DFT results

* O7Sb2Sr2 (space group Imma, No. 74): r²SCAN cell volume V (44 atoms) 600.2 Å³
* K2O6OsSr (space group Fm-3m, No. 225): GGA-PBEsol cell volume V 620.5 Å³, number of formula units Z 4